DFT results

r²SCAN gives CuPdPtS4 (Imma) a density of states at the Fermi energy of 0.24 per eV per atom. r²SCAN predicts that Sr2RhIr (Amm2) has a density of states at the Fermi energy of 0.48 per eV per atom. r²SCAN gives tetragonal FePt12Rh3 (No. 123) a density of states at the Fermi energy of 1.17 per eV per atom. r²SCAN+rVV10 predicts that monoclinic Cl2Ge3La3 (No. 12) has a density of states at the Fermi energy of 0.27 per eV per atom. r²SCAN predicts that Th3Au4 (R-3) has a density of states at the Fermi energy of 0.89 per eV per atom. r²SCAN gives V4Al5 (C2/m) a density of states at the Fermi energy of 0.38 per eV per atom. r²SCAN gives hexagonal InS6Ta3 (No. 193) a density of states at the Fermi energy of 0.42 per eV per atom. r²SCAN gives monoclinic AlCa4In (No. 15) a density of states at the Fermi energy of 0.42 per eV per atom. r²SCAN predicts that orthorhombic AlCuNi14 (No. 38) has a density of states at the Fermi energy of 1.06 per eV per atom. r²SCAN predicts that cubic NiPtTaZn (No. 216) has a density of states at the Fermi energy of 0.74 per eV per atom. r²SCAN+U predicts that monoclinic Cl5Np2O2 (No. 12) has a density of states at the Fermi energy of 0.10 per eV per atom. r²SCAN gives NbPd8Cu2 (C2/m) a density of states at the Fermi energy of 0.41 per eV per atom. r²SCAN predicts that Rh6Ga2B (Fm-3m) has a density of states at the Fermi energy of 0.66 per eV per atom. r²SCAN gives orthorhombic GaIr5Zr2 (No. 55) a density of states at the Fermi energy of 0.50 per eV per atom. r²SCAN predicts that monoclinic La2Rh2Si (No. 15) has a density of states at the Fermi energy of 0.65 per eV per atom. r²SCAN+U predicts that hexagonal LaMnO3 (No. 194) has a density of states at the Fermi energy of 0.017 per eV per atom. r²SCAN gives tetragonal InMg2Sn3 (No. 123) a density of states at the Fermi energy of 0.43 per eV per atom. r²SCAN predicts that ScTi4Se8 (C2) has a density of states at the Fermi energy of 0.076 per eV per atom. r²SCAN gives SrAuZn (C2/m) a density of states at the Fermi energy of 0.50 per eV per atom.